Simulation summary

Formula, Symmetry, System, Functional, Remark, Result
C9H9ClN2O2, P-1, -, r²SCAN+rVV10, -, elastic stiffness C44 7.9 GPa; elastic stiffness C55 4.1 GPa; elastic stiffness C66 4.5 GPa; elastic stiffness C14 0.1 GPa; elastic stiffness C15 1.3 GPa; elastic stiffness C16 0.2 GPa
film of Ni2Ge on InAs(110), -, -, r²SCAN with HSE06 band edges, this method failed a lab check: a barrier's change between two contacts on one III–V crystal; this method failed a lab check: a barrier's change between two nitrides or other such compounds on Si or Ge, n-type Schottky barrier height -0.464 eV; p-type Schottky barrier height 0.714 eV
orthorhombic Zn7P10, "Fdd2, orthorhombic", -, r²SCAN, -, energy above hull (E_hull) 71 meV/atom; cohesive energy per atom 2.84 eV per atom; mass density 4.17 g/cm³
W3Zr/a-ZrO2, -, -, r²SCAN, a learned potential made the glass; this method failed a lab check: effective work function on HfO₂, effective work function 3.781 eV
tetragonal ErNi2P2, "I4/mmm, tetragonal", -, r²SCAN, -, phonon cutoff energy 52 meV
orthorhombic YMn6Ga6, "Imm2, orthorhombic", -, r²SCAN, -, Y 4d contribution to N(EF) in states per eV per Y atom 0.50; Mn 3d contribution to N(EF) in states per eV per Mn atom 0.64; Ga 4s contribution to N(EF) in states per eV per Ga atom 0.034; Ga 4p contribution to N(EF) in states per eV per Ga atom 0.25
rhombohedral RbIBr2, "R-3m, rhombohedral", on the lattice of KIBr2, r²SCAN, -, harmonic mean of the directional hole effective masses 1.736 m_0
RhZnGe, P4/nmm, -, r²SCAN, -, main component Vzz of the EFG tensor at Rh -6.59 ×10²¹ V/m²; asymmetry parameter of the electric field gradient at Rh 0.00; main component Vzz of the EFG tensor at Zn -0.23 ×10²¹ V/m²; asymmetry parameter of the electric field gradient at Zn 0.00; absolute value of the nuclear quadrupole coupling constant of zinc 0.669 MHz; Zn NQR frequency ν_NQR (highest line) 0.201 MHz